DFT results

Al<sub>2</sub>Mg<sub>2</sub>SrN<sub>4</sub> (Cm, no. 8) was studied in r2SCAN meta-GGA, where its mean force-constant self-term for Sr equals 109 N/m, its mean force-constant self-term for Mg equals 211 N/m, its mean force-constant self-term for Al equals 310 N/m and its mean force-constant self-term for N equals 248 N/m. calcium phosphide (Ia-3, no. 206) was studied in r2SCAN+rVV10, where its mean force-constant self-term for Ca equals 84 N/m and its mean force-constant self-term for P equals 100 N/m. Within r2SCAN meta-GGA, ordered In<sub>1.5</sub>Ga<sub>0.5</sub>O<sub>3</sub> (R-3, no. 148) is found to have a mean force-constant self-term for In of 265 N/m, a mean force-constant self-term for Ga of 261 N/m and a mean force-constant self-term for O of 198 N/m. Within r2SCAN+rVV10, CH<sub>3</sub>NH<sub>3</sub>AsO<sub>2</sub>·H<sub>2</sub>O (P2<sub>1</sub>, no. 4) is found to have a mean force-constant self-term for C of 854 N/m, a mean force-constant self-term for H of 237 N/m, a mean force-constant self-term for As of 415 N/m, a mean force-constant self-term for O of 315 N/m and a mean force-constant self-term for N of 927 N/m. Mn6Si2B (P-62m) was studied in r2SCAN meta-GGA, where its mean force-constant self-term for Mn equals 178 N/m, its mean force-constant self-term for Si equals 168 N/m and its mean force-constant self-term for B equals 138 N/m. Within r2SCAN+U, VTi<sub>2</sub>AlO<sub>6</sub> (P1, no. 1) is found to have a mean force-constant self-term for Al of 284 N/m, a mean force-constant self-term for Ti of 287 N/m, a mean force-constant self-term for V of 240 N/m and a mean force-constant self-term for O of 212 N/m. Within r2SCAN+rVV10, Ba<sub>5</sub>P<sub>2</sub>O<sub>2</sub> (Fmmm, no. 69) is found to have a mean force-constant self-term for Ba of 75 N/m, a mean force-constant self-term for P of 58 N/m and a mean force-constant self-term for O of 74 N/m. Sn<sub>2</sub>CaN<sub>2</sub> (R-3m, no. 166) was studied in r2SCAN+rVV10, where its mean force-constant self-term for Ca equals 144 N/m, its mean force-constant self-term for Sn equals 136 N/m and its mean force-constant self-term for N equals 146 N/m.